DFT results

HoCoGe [Pnma, no. 62] by r2SCAN meta-GGA => modulus of rigidity 61.0 GPa, Young modulus 148 GPa, Poisson ratio 0.21, volumetric mass density 9.46 g/cc, bulk modulus (K) 85.6 GPa, A^U 0.37
Ba2Rh4InSn [P-3m1, no. 164] by r2SCAN meta-GGA => modulus of rigidity 26.0 GPa, Young modulus 69.4 GPa, Poisson ratio 0.34, volumetric mass density 7.46 g/cc, bulk modulus (K) 64.1 GPa, A^U 3.5
C14H8Se2 [P2_1/c, no. 14] by r2SCAN+rVV10 => modulus of rigidity 5.1 GPa, Young modulus 13.3 GPa, Poisson ratio 0.30, volumetric mass density 2.03 g/cc, bulk modulus (K) 10.8 GPa, A^U 5.6
HfTaN2 [Pbcm, no. 57] by r2SCAN meta-GGA => modulus of rigidity 185 GPa, Young modulus 464 GPa
La4CoRu3Si4 [P-4m2, no. 115] by r2SCAN meta-GGA => modulus of rigidity 42.0 GPa, Young modulus 104 GPa, Poisson ratio 0.24, volumetric mass density 6.73 g/cc, bulk modulus (K) 53.5 GPa, A^U 2.4
Cu3ZnV4O14 [P1] by r2SCAN meta-GGA => modulus of rigidity 30.4 GPa, Young modulus 80.0 GPa, Poisson ratio 0.32, volumetric mass density 3.89 g/cc, bulk modulus (K) 60.2 GPa, A^U 2.2
TaNSe [R-3m] by r2SCAN+rVV10 => modulus of rigidity 34.5 GPa, Young modulus 88.0 GPa, Poisson ratio 0.27, volumetric mass density 9.18 g/cc, bulk modulus (K) 46.4 GPa, A^U 5.3
ilmenite TiSnO3 by r2SCAN meta-GGA => modulus of rigidity 24 GPa, Young modulus 57 GPa
Y3RhPt2Zn2In [Amm2, no. 38] by r2SCAN meta-GGA => modulus of rigidity 31.4 GPa, Young modulus 85.9 GPa, Poisson ratio 0.37, volumetric mass density 9.25 g/cc, bulk modulus (K) 108 GPa, A^U 0.62
orthorhombic barium diphosphate by r2SCAN meta-GGA => modulus of rigidity 28.3 GPa, Young modulus 73.1 GPa, Poisson ratio 0.29, volumetric mass density 4.10 g/cc, bulk modulus (K) 58.6 GPa, A^U 0.09 [experiment: density = 3.9 g/cm³ (orthorhombic, 293 K)]
Hf2NbIn [P4/mmm, no. 123] by r2SCAN meta-GGA => modulus of rigidity 49.2 GPa, Young modulus 129 GPa, Poisson ratio 0.31, volumetric mass density 11.2 g/cc, bulk modulus (K) 115 GPa, A^U 1.7
Cu2Cr3F21 [P-1, no. 2] by r2SCAN+U+rVV10 => modulus of rigidity 9 GPa, Young modulus 23 GPa